DFT results

| Formula | Symmetry | Case | Functional | Remark | Result |
|---|---|---|---|---|---|
| CoPt₂Ni | P2/m, No. 10 | biaxially strained by +1.2% in the (001) plane | PBEsol+DMFT | - | max. long-lived d moment (PM state) 1.704 Bohr magnetons; largest instantaneous d-shell magnetic moment 1.925 Bohr magnetons; quasiparticle mass enhancement factor m*/m_b 3.987 |
| copper monoxide | P4₂/mmc, No. 131 | +4.5% shear deformation between [001] and [100] | PBEsol+DMFT | - | max. long-lived d moment (PM state) 0.832 Bohr magnetons; largest instantaneous d-shell magnetic moment 0.937 Bohr magnetons |
| LaNi₂As₂ | I4/mmm, No. 139 | biaxially strained by -0.75% in the (001) plane | PBEsol+DMFT | - | max. long-lived d moment (PM state) 0.051 Bohr magnetons; largest instantaneous d-shell magnetic moment 0.979 Bohr magnetons; quasiparticle mass enhancement factor m*/m_b 1.192 |
| IrCuS₄ | Cmmm, No. 65 | - | PBEsol+DMFT | doubtful: the run may have ended in a false, metastable or unconverged electronic or spin state | max. long-lived d moment (PM state) 0.010 Bohr magnetons; largest instantaneous d-shell magnetic moment 0.361 Bohr magnetons; quasiparticle mass enhancement factor m*/m_b 1.000 |
| Mn₃Co₈Si₅ | Pm3̄m, No. 221 | - | PBEsol+DMFT | - | max. long-lived d moment (PM state) 3.334 Bohr magnetons; largest instantaneous d-shell magnetic moment 3.525 Bohr magnetons |
| L12 Mn3Ge | Pm-3m | - | PBEsol+DMFT | - | max. long-lived d moment (PM state) 2.841 Bohr magnetons; largest instantaneous d-shell magnetic moment 3.201 Bohr magnetons |
| NiGe₂P₃ | Cm, No. 8 | in the NiSi₂P₃ lattice | PBEsol+DMFT | - | max. long-lived d moment (PM state) 0.069 Bohr magnetons; largest instantaneous d-shell magnetic moment 0.978 Bohr magnetons; quasiparticle mass enhancement factor m*/m_b 1.118 |
| Cr₄Al₁₁ | P1̄, No. 2 | at 8 GPa | PBEsol+DMFT | doubtful: the cells may differ in a second way, such as a distortion that only some of them made, so their differences needn't come from the stated change | max. long-lived d moment (PM state) 0.502 Bohr magnetons; largest instantaneous d-shell magnetic moment 2.023 Bohr magnetons |
| NbCo₄Ru₅ | P4/mmm, No. 123 | - | PBEsol+DMFT | - | max. long-lived d moment (PM state) 0.513 Bohr magnetons; largest instantaneous d-shell magnetic moment 1.710 Bohr magnetons; quasiparticle mass enhancement factor m*/m_b 1.543 |
| Ta5VC3 | P3m1 | neutral Ta vacancy (site 1 of 5), 36-atom cell | PBEsol+DMFT | - | max. long-lived d moment (PM state) 0.157 Bohr magnetons; largest instantaneous d-shell magnetic moment 1.784 Bohr magnetons |
| Pd₇Ag₄ | C2/m, No. 12 | - | PBEsol+DMFT | - | max. long-lived d moment (PM state) 0.098 Bohr magnetons; largest instantaneous d-shell magnetic moment 0.667 Bohr magnetons; quasiparticle mass enhancement factor m*/m_b 1.155 |
| Pt2MoS4Se2 | P-6m2 | - | PBEsol+DMFT | - | max. long-lived d moment (PM state) 0.037 Bohr magnetons; largest instantaneous d-shell magnetic moment 1.768 Bohr magnetons; quasiparticle mass enhancement factor m*/m_b 1.004 |
| MnCo2Ge | Fm-3m | Ti substituting for Mn, 1 in 8 | PBEsol+DMFT | - | max. long-lived d moment (PM state) 3.431 Bohr magnetons; largest instantaneous d-shell magnetic moment 3.608 Bohr magnetons |
| Y₆Cr₂InN₃ | C2/m, No. 12 | - | PBEsol+DMFT | not the ground state | max. long-lived d moment (PM state) 4.608 Bohr magnetons; largest instantaneous d-shell magnetic moment 4.659 Bohr magnetons |
| VRu₄Ge₃ | I4/mmm, No. 139 | - | PBEsol+DMFT | - | max. long-lived d moment (PM state) 0.793 Bohr magnetons; largest instantaneous d-shell magnetic moment 1.874 Bohr magnetons; quasiparticle mass enhancement factor m*/m_b 1.596 |
| CrPS2 | C2/m | - | PBEsol+DMFT | - | max. long-lived d moment (PM state) 3.005 Bohr magnetons; largest instantaneous d-shell magnetic moment 3.253 Bohr magnetons |